r2SCAN run on N2SiTi4 in P63/mmc finished: conventional cell volume = 172.1 Å³, number of atoms in the cell = 14